DFT results

BaAg2GeS4 (I222)
functional: r²SCAN
energy separation to the next conduction band at the CBM: 1.65 eV
smallest separation ΔE_min to the next band for near-edge hole states: 1.53 eV
smallest principal effective mass of holes: 0.41 m0
effective hole mass mh* along the direction of largest mass: 0.73 m0
energy separation between the VBM and the opposite-spin valence band edge: 0.00 eV
splitting between the top two valence bands at the VBM: 1.65 eV

GeSi2O6 (C2)
functional: r²SCAN+rVV10
energy separation to the next conduction band at the CBM: 3.79 eV
smallest separation ΔE_min to the next band for near-edge hole states: 0.09 eV
smallest principal effective mass of holes: 3.26 m0
effective hole mass mh* along the direction of largest mass: 12.78 m0
energy separation between the VBM and the opposite-spin valence band edge: 0.00 eV
splitting between the top two valence bands at the VBM: 0.31 eV

Zn2SiS4 (I-4)
functional: r²SCAN+rVV10
energy separation to the next conduction band at the CBM: 0.08 eV
smallest separation ΔE_min to the next band for near-edge hole states: 0.39 eV
smallest principal effective mass of holes: 0.74 m0
energy separation between the VBM and the opposite-spin valence band edge: 0.00 eV
splitting between the top two valence bands at the VBM: 0.49 eV